First-principles data

- tantalum carbide (TaC) (#194), (10-10)-oriented surface: r²SCAN surface energy 2.29 J/m2; vs measured: TaC (phase not stated): mean surface energy 1.29 J/m² (1373 K)
- Al2 Ba3 Cl2 O5 (#199): r2SCAN shifted to the HSE06 gap onset of direct absorption at 10 per μm 6.88 eV, direct absorption at 589 nm 0.00 per μm, efficiency of an ideal solar cell 0.5 μm thick by direct absorption 0.0 %
- C2H5N3OS (P21/c): r2SCAN+rVV10 electrons per atom (filled shells, C 2p) 2.1, band centre from the valence band top (filled shells, C 2p) -6.46 eV, electrons per atom (filled shells, H 1s) 0.5, band centre from the valence band top (filled shells, H 1s) -7.92 eV, electrons per atom (filled shells, O 2p) 4.7, band centre from the valence band top (filled shells, O 2p) -3.86 eV
- film of Lu(0001) on Gd2O3(110): r2SCAN+rVV10 shortest distance across 2.07 Å, interface dipole 2.36 eV